We ran r²SCAN on pucherite (BiVO₄) and found that its phonon contribution to the entropy (T = 50 K) is 16.2 J/(mol K), its phonon contribution to the entropy (T = 100 K) is 45.0 J/(mol K), its phonon contribution to the entropy (T = 200 K) is 97.8 J/(mol K), its phonon contribution to the entropy (T = 298 K) is 139.8 J/(mol K), its phonon contribution to the entropy (T = 600 K) is 229.2 J/(mol K) and its phonon contribution to the entropy (T = 1000 K) is 301.2 J/(mol K).
We ran r²SCAN on MnCrVS₄ (space group Cm) and found that its phonon contribution to the entropy (T = 50 K) is 9.1 J/(mol K), its phonon contribution to the entropy (T = 100 K) is 42.7 J/(mol K), its phonon contribution to the entropy (T = 200 K) is 119.0 J/(mol K), its phonon contribution to the entropy (T = 298 K) is 177.8 J/(mol K), its phonon contribution to the entropy (T = 600 K) is 292.6 J/(mol K) and its phonon contribution to the entropy (T = 1000 K) is 380.1 J/(mol K).
When eringaite (Ca₃Sc₂Si₃O₁₂) is calculated with r²SCAN, the phonon contribution to the entropy (T = 50 K) is 8 J/(mol K), the phonon contribution to the entropy (T = 100 K) is 50 J/(mol K), the phonon contribution to the entropy (T = 200 K) is 176 J/(mol K), the phonon contribution to the entropy (T = 298 K) is 298 J/(mol K), the phonon contribution to the entropy (T = 600 K) is 578 J/(mol K) and the phonon contribution to the entropy (T = 1000 K) is 816 J/(mol K).
We ran r²SCAN on ZrS (space group P4/nmm) and found that its phonon contribution to the entropy (T = 50 K) is 5.6 J/(mol K), its phonon contribution to the entropy (T = 100 K) is 18.8 J/(mol K), its phonon contribution to the entropy (T = 200 K) is 43.0 J/(mol K), its phonon contribution to the entropy (T = 298 K) is 60.4 J/(mol K), its phonon contribution to the entropy (T = 600 K) is 93.6 J/(mol K) and its phonon contribution to the entropy (T = 1000 K) is 118.8 J/(mol K).
We ran r²SCAN on CaP₄O₁₁ (space group P2₁/c) and found that its phonon contribution to the entropy (T = 50 K) is 26 J/(mol K), its phonon contribution to the entropy (T = 100 K) is 77 J/(mol K), its phonon contribution to the entropy (T = 200 K) is 178 J/(mol K), its phonon contribution to the entropy (T = 298 K) is 266 J/(mol K), its phonon contribution to the entropy (T = 600 K) is 470 J/(mol K) and its phonon contribution to the entropy (T = 1000 K) is 653 J/(mol K).
We ran r²SCAN on Ba₃ZnB₅O₁₀(PO₄) (space group Pmn2₁) and found that its phonon contribution to the entropy (T = 50 K) is 38 J/(mol K), its phonon contribution to the entropy (T = 100 K) is 122 J/(mol K), its phonon contribution to the entropy (T = 200 K) is 276 J/(mol K), its phonon contribution to the entropy (T = 298 K) is 408 J/(mol K), its phonon contribution to the entropy (T = 600 K) is 713 J/(mol K) and its phonon contribution to the entropy (T = 1000 K) is 984 J/(mol K).
When Na₂PtH₆ (space group Fm3̄m) is calculated with r²SCAN, the phonon contribution to the entropy (T = 50 K) is 18.0 J/(mol K), the phonon contribution to the entropy (T = 100 K) is 50.4 J/(mol K), the phonon contribution to the entropy (T = 200 K) is 103.5 J/(mol K), the phonon contribution to the entropy (T = 298 K) is 144.0 J/(mol K), the phonon contribution to the entropy (T = 600 K) is 239.4 J/(mol K) and the phonon contribution to the entropy (T = 1000 K) is 329.4 J/(mol K).
We ran r²SCAN+rVV10 on As₂Te₂S (space group P1̄) and found that its phonon contribution to the entropy (T = 50 K) is 42.5 J/(mol K), its phonon contribution to the entropy (T = 100 K) is 92.0 J/(mol K), its phonon contribution to the entropy (T = 200 K) is 162.0 J/(mol K), its phonon contribution to the entropy (T = 298 K) is 208.0 J/(mol K), its phonon contribution to the entropy (T = 600 K) is 292.5 J/(mol K) and its phonon contribution to the entropy (T = 1000 K) is 355.5 J/(mol K).
When NaGeTaO₅ (space group C2/c) is calculated with r²SCAN, the phonon contribution to the entropy (T = 50 K) is 14.4 J/(mol K), the phonon contribution to the entropy (T = 100 K) is 47.2 J/(mol K), the phonon contribution to the entropy (T = 200 K) is 112.8 J/(mol K), the phonon contribution to the entropy (T = 298 K) is 167.2 J/(mol K), the phonon contribution to the entropy (T = 600 K) is 285.6 J/(mol K) and the phonon contribution to the entropy (T = 1000 K) is 381.6 J/(mol K).
When Ca₅MnP₄ (space group Cm) is calculated with r²SCAN, the phonon contribution to the entropy (T = 50 K) is 25 J/(mol K), the phonon contribution to the entropy (T = 100 K) is 92 J/(mol K), the phonon contribution to the entropy (T = 200 K) is 217 J/(mol K), the phonon contribution to the entropy (T = 298 K) is 305 J/(mol K), the phonon contribution to the entropy (T = 600 K) is 472 J/(mol K) and the phonon contribution to the entropy (T = 1000 K) is 598 J/(mol K).
When AuVS₂ (space group P6₃/mmc) is calculated with r²SCAN, the phonon contribution to the entropy (T = 50 K) is 15.6 J/(mol K), the phonon contribution to the entropy (T = 100 K) is 37.6 J/(mol K), the phonon contribution to the entropy (T = 200 K) is 78.0 J/(mol K), the phonon contribution to the entropy (T = 298 K) is 110.0 J/(mol K), the phonon contribution to the entropy (T = 600 K) is 174.4 J/(mol K) and the phonon contribution to the entropy (T = 1000 K) is 224.0 J/(mol K).
We ran r²SCAN on β-SrHfS₃ and found that its phonon contribution to the entropy (T = 50 K) is 19.0 J/(mol K), its phonon contribution to the entropy (T = 100 K) is 57.5 J/(mol K), its phonon contribution to the entropy (T = 200 K) is 121.5 J/(mol K), its phonon contribution to the entropy (T = 298 K) is 166.0 J/(mol K), its phonon contribution to the entropy (T = 600 K) is 250.0 J/(mol K) and its phonon contribution to the entropy (T = 1000 K) is 313.0 J/(mol K).
We ran r²SCAN on CuAlGeS₄ (space group I4̄) and found that its phonon contribution to the entropy (T = 50 K) is 16.8 J/(mol K), its phonon contribution to the entropy (T = 100 K) is 56.0 J/(mol K), its phonon contribution to the entropy (T = 200 K) is 130.2 J/(mol K), its phonon contribution to the entropy (T = 298 K) is 186.9 J/(mol K), its phonon contribution to the entropy (T = 600 K) is 300.3 J/(mol K) and its phonon contribution to the entropy (T = 1000 K) is 387.1 J/(mol K).
When ZrIn₃ (space group I4/mmm) is calculated with r²SCAN, the phonon contribution to the entropy (T = 50 K) is 22.8 J/(mol K), the phonon contribution to the entropy (T = 100 K) is 66.4 J/(mol K), the phonon contribution to the entropy (T = 200 K) is 126.8 J/(mol K), the phonon contribution to the entropy (T = 298 K) is 164.8 J/(mol K), the phonon contribution to the entropy (T = 600 K) is 233.2 J/(mol K) and the phonon contribution to the entropy (T = 1000 K) is 284.0 J/(mol K).
When C₁₂H₄F₆ (space group C2/c) is calculated with r²SCAN+rVV10, the phonon contribution to the entropy (T = 50 K) is 35 J/(mol K), the phonon contribution to the entropy (T = 100 K) is 90 J/(mol K), the phonon contribution to the entropy (T = 200 K) is 185 J/(mol K), the phonon contribution to the entropy (T = 298 K) is 271 J/(mol K), the phonon contribution to the entropy (T = 600 K) is 493 J/(mol K) and the phonon contribution to the entropy (T = 1000 K) is 711 J/(mol K).
We ran r²SCAN on defect chalcopyrite HgAl₂Se₄ and found that its phonon contribution to the entropy (T = 50 K) is 42.7 J/(mol K), its phonon contribution to the entropy (T = 100 K) is 101.5 J/(mol K), its phonon contribution to the entropy (T = 200 K) is 190.4 J/(mol K), its phonon contribution to the entropy (T = 298 K) is 252.0 J/(mol K), its phonon contribution to the entropy (T = 600 K) is 368.2 J/(mol K) and its phonon contribution to the entropy (T = 1000 K) is 456.4 J/(mol K).
We ran r²SCAN on Be(OH)2 (space group P212121) and found that its phonon contribution to the entropy (T = 50 K) is 1.0 J/(mol K), its phonon contribution to the entropy (T = 100 K) is 6.5 J/(mol K), its phonon contribution to the entropy (T = 200 K) is 23.5 J/(mol K), its phonon contribution to the entropy (T = 298 K) is 42.0 J/(mol K), its phonon contribution to the entropy (T = 600 K) is 93.0 J/(mol K) and its phonon contribution to the entropy (T = 1000 K) is 141.5 J/(mol K). As measured, it has a standard entropy of 12 cal/(mol K) (beta, 298 K).
When Cu₂BeSiTe₄ (space group I4̄2m) is calculated with r²SCAN+rVV10, the phonon contribution to the entropy (T = 50 K) is 40.0 J/(mol K), the phonon contribution to the entropy (T = 100 K) is 105.6 J/(mol K), the phonon contribution to the entropy (T = 200 K) is 207.2 J/(mol K), the phonon contribution to the entropy (T = 298 K) is 277.6 J/(mol K), the phonon contribution to the entropy (T = 600 K) is 410.4 J/(mol K) and the phonon contribution to the entropy (T = 1000 K) is 511.2 J/(mol K).
When Fe₃Co (space group P4/mmm) is calculated with r²SCAN, the phonon contribution to the entropy (T = 50 K) is 2.8 J/(mol K), the phonon contribution to the entropy (T = 100 K) is 19.6 J/(mol K), the phonon contribution to the entropy (T = 200 K) is 63.2 J/(mol K), the phonon contribution to the entropy (T = 298 K) is 96.8 J/(mol K), the phonon contribution to the entropy (T = 600 K) is 162.8 J/(mol K) and the phonon contribution to the entropy (T = 1000 K) is 212.8 J/(mol K).
When BaMgB₂O₅ (space group P2₁/c) is calculated with r²SCAN, the phonon contribution to the entropy (T = 50 K) is 12.6 J/(mol K), the phonon contribution to the entropy (T = 100 K) is 42.3 J/(mol K), the phonon contribution to the entropy (T = 200 K) is 102.6 J/(mol K), the phonon contribution to the entropy (T = 298 K) is 153.0 J/(mol K), the phonon contribution to the entropy (T = 600 K) is 270.0 J/(mol K) and the phonon contribution to the entropy (T = 1000 K) is 372.6 J/(mol K).
When Ba₃Al₄O₉ (space group P1̄) is calculated with r²SCAN, the phonon contribution to the entropy (T = 50 K) is 34 J/(mol K), the phonon contribution to the entropy (T = 100 K) is 99 J/(mol K), the phonon contribution to the entropy (T = 200 K) is 224 J/(mol K), the phonon contribution to the entropy (T = 298 K) is 328 J/(mol K), the phonon contribution to the entropy (T = 600 K) is 560 J/(mol K) and the phonon contribution to the entropy (T = 1000 K) is 752 J/(mol K).
We ran r²SCAN on SrMg2Ga2N4 (space group Cm) and found that its phonon contribution to the entropy (T = 50 K) is 9.0 J/(mol K), its phonon contribution to the entropy (T = 100 K) is 38.7 J/(mol K), its phonon contribution to the entropy (T = 200 K) is 108.0 J/(mol K), its phonon contribution to the entropy (T = 298 K) is 169.2 J/(mol K), its phonon contribution to the entropy (T = 600 K) is 303.3 J/(mol K) and its phonon contribution to the entropy (T = 1000 K) is 413.1 J/(mol K).
When MgCdTe₂ (space group I4̄2d) is calculated with r²SCAN+rVV10, the phonon contribution to the entropy (T = 50 K) is 34.8 J/(mol K), the phonon contribution to the entropy (T = 100 K) is 76.0 J/(mol K), the phonon contribution to the entropy (T = 200 K) is 133.2 J/(mol K), the phonon contribution to the entropy (T = 298 K) is 170.8 J/(mol K), the phonon contribution to the entropy (T = 600 K) is 238.8 J/(mol K) and the phonon contribution to the entropy (T = 1000 K) is 289.2 J/(mol K).
When Zr₆FeTe₂ (space group P6̄2m) is calculated with r²SCAN, the phonon contribution to the entropy (T = 50 K) is 28.8 J/(mol K), the phonon contribution to the entropy (T = 100 K) is 108.0 J/(mol K), the phonon contribution to the entropy (T = 200 K) is 234.0 J/(mol K), the phonon contribution to the entropy (T = 298 K) is 317.7 J/(mol K), the phonon contribution to the entropy (T = 600 K) is 471.6 J/(mol K) and the phonon contribution to the entropy (T = 1000 K) is 585.0 J/(mol K).